First-principles data

With r2SCAN+rVV10, we obtain for CsAgPS3 (C2/m) a cell volume V of 655.9 Å³ and a number of formula units Z of 4.
With HISS, we obtain for Ag1 Pt2 V1 (P4/mmm) a conventional cell volume (4 atoms) of 59.80 Å³.
Calculations on Al2 C2 Hf1 Zr3 (P3m1) with PET-OMat-S (machine-learned potential) yield a conventional cell volume of 137.8 Å³ and a number of formula units Z of 1.
Calculations on LuTiO3 (Pnma) with r2SCAN+U yield a cell volume V of 225.6 Å³ and a number of atoms in the cell of 20.
With PET-OMAD-S (machine-learned potential), we obtain for NbTaAl6 (C2/m) a cell volume V of 249.9 Å³ and a number of formula units Z of 2.
Calculations on Zr2NiIr3 (R-3m) with PET-OMat-S (machine-learned potential) yield a unit-cell volume (hexagonal axes, Z = 3) of 292.0 Å³.
With rVV10, we obtain for C16H8F6O6S2 (P-1) a unit-cell volume of 422.8 Å³, a number of formula units Z of 1 and a volume per atom of 11.13 Å³.
With DFT (r2SCAN), we obtain for fluorite calcium fluoride a unit cell volume of 162.0 Å³ and a number of formula units Z of 4.
Calculations on La2YFe3Si6 (C2/m) with WC yield a cell volume of 414.0 Å³, a number of formula units Z of 2 and a volume per atom of 17.25 Å³.
Calculations on TaIr (Pnma) with rSCAN (remark: doubtful: it relaxed to a cell whose proportions differ from the given one's by over 8%) yield a unit-cell volume (Z = 4) of 133.7 Å³ and a volume per atom of 16.71 Å³.
With DFT (r2SCAN), we obtain for NbTaC2 (P4/nmm) a unit-cell volume of 89.42 Å³ and a number of formula units Z of 2.
Calculations on Pd4 Ru1 Ta1 (F-43m) with SevenNet-0 (machine-learned potential) yield a unit-cell volume (Z = 4) of 383.6 Å³.
With DFT (r2SCAN), we obtain for tetragonal barium peroxide (I4/mmm) a unit cell volume of 99.66 Å³, a number of atoms in the cell of 6 and a volume per atom of 16.61 Å³.
Calculations on GeO2 (I4/m) with B3LYP yield a unit cell volume (Z = 8) of 279.8 Å³.
Calculations on Ag2 Cd1 Ge1 S2 Se2 (C2) with DFT (LDA) yield a volume of the conventional unit cell (16 atoms) of 372.1 Å³.
With DFT (PBEsol), we obtain for Ag3 Ni3 Sn2 (P-6m2) a cell volume V (8 atoms) of 122.3 Å³.